* Ca2LaAg3 in P4/mmm: r²SCAN shortest Ca–Ag bond length 3.21 Å, shortest La–Ag bond length 3.27 Å
* Co2Ni5Pd4 in C2/m: r²SCAN shortest Ni–Ni distance 2.39 Å, shortest Co–Co distance 2.42 Å, shortest Co–Pd bond length 2.53 Å, shortest Ni–Pd bond length 2.53 Å
* Cu2Ga2Se7Cl8 in C2/c: r2SCAN+rVV10 shortest Ga–Cl bond length 2.16 Å, shortest Cu–Cl bond length 2.31 Å, shortest Se–Se distance 2.33 Å
* ThCoGe in Cmcm: r²SCAN shortest Co–Ge bond length 2.39 Å, shortest Th–Co bond length 3.06 Å
* FeNi3Cu in P21/m: r²SCAN shortest Fe–Ni bond length 2.45 Å, shortest Ni–Ni distance 2.47 Å, shortest Ni–Cu bond length 2.48 Å
* ferroelectric KH2PO4: r²SCAN shortest H–O bond length 1.03 Å, shortest P–O bond length 1.51 Å, shortest K–O bond length 2.79 Å
* TlAg2F6 in P21/c: r²SCAN shortest Tl–F bond length 2.16 Å, shortest Ag–F bond length 2.19 Å
* Na3Ti2O2(PO4)2F in Fmm2: r²SCAN shortest P–O bond length 1.54 Å, shortest Ti–O bond length 1.69 Å, shortest Ti–F bond length 2.11 Å, shortest Na–F bond length 2.31 Å, shortest Na–O bond length 2.44 Å
* RbScGeTe3 in P21/m: r2SCAN+rVV10 shortest Ge–Te bond length 2.66 Å, shortest Sc–Te bond length 2.89 Å, shortest Rb–Te bond length 3.61 Å
* CsCr(PO4)2 in C2/m: r2SCAN+U shortest P–O bond length 1.49 Å, shortest Cr–O bond length 1.85 Å, shortest Cs–O bond length 3.09 Å
* Cs3Pb2CeSe6 in C2/m: r2SCAN+rVV10 shortest Ce–Se bond length 2.87 Å, shortest Pb–Se bond length 3.02 Å, shortest Cs–Se bond length 3.55 Å
* Rb2NpI2Cl4 in C2/m: r2SCAN+rVV10 shortest Np–Cl bond length 2.60 Å, shortest Np–I bond length 3.01 Å, shortest Rb–Cl bond length 3.40 Å
* Y6BiSb3As2 in C2/m: r2SCAN+rVV10 shortest Y–As bond length 2.93 Å, shortest Y–Sb bond length 3.01 Å, shortest Y–Bi bond length 3.07 Å
* LiSr2InBr6 in R3: r2SCAN+rVV10 shortest Li–Br bond length 2.75 Å, shortest Sr–Br bond length 3.01 Å, shortest In–Br bond length 3.11 Å
* Ag2Au3Sb in Cmmm: r²SCAN shortest Ag–Au bond length 2.89 Å, shortest Au–Sb bond length 2.94 Å
* Cs4PtS in P4/mmm: r²SCAN shortest Cs–Pt bond length 3.52 Å, shortest Cs–S bond length 3.52 Å
* CuRh5Se8 in F-43m: r²SCAN shortest Cu–Se bond length 2.39 Å, shortest Rh–Se bond length 2.39 Å
* FrCuBr3 in I4/mmm: r2SCAN+rVV10 shortest Cu–Br bond length 2.31 Å, shortest Fr–Br bond length 3.73 Å
* YCu3Ti4O12 in Im-3: r2SCAN+U shortest Ti–O bond length 1.96 Å, shortest Cu–O bond length 2.00 Å, shortest Y–O bond length 2.56 Å
* Sc2NiCu in P4/mmm: r²SCAN shortest Sc–Ni bond length 2.73 Å, shortest Sc–Cu bond length 2.80 Å
* CrNi12Ge3 in P4/mmm: r²SCAN shortest Cr–Ni bond length 2.48 Å, shortest Ni–Ni distance 2.48 Å, shortest Ni–Ge bond length 2.49 Å
* Sr8GaSn2 in C2/m: r²SCAN shortest Sr–Ga bond length 3.36 Å, shortest Sr–Sn bond length 3.36 Å
* Tl2BaThBr8 in Pmmm: r2SCAN+rVV10 shortest Th–Br bond length 2.93 Å, shortest Tl–Br bond length 3.22 Å, shortest Ba–Br bond length 3.25 Å
* Sc2Se in Pnma: r²SCAN shortest Sc–Se bond length 2.70 Å